Simulation summary

monoclinic InGaSn3 (P21/m, monoclinic) / r²SCAN / density of states at the Fermi level: 0.44 per eV per atom
cubic Cs2PdAt6 (Fm-3m, cubic) / r²SCAN+rVV10 / density of states at the Fermi level: 0.33 per eV per atom
monoclinic Sr2Pd6AuSb (C2/m, monoclinic) / r²SCAN / density of states at the Fermi level: 0.36 per eV per atom
tetragonal BaPd2Zn2 (I4/mmm, tetragonal) / r²SCAN / density of states at the Fermi level: 0.34 per eV per atom
monoclinic Sc3MgO (Cm, monoclinic) / r²SCAN / density of states at the Fermi level: 0.76 per eV per atom
monoclinic Ti4W2In3C3 (C2/c, monoclinic) / r²SCAN / density of states at the Fermi level: 0.37 per eV per atom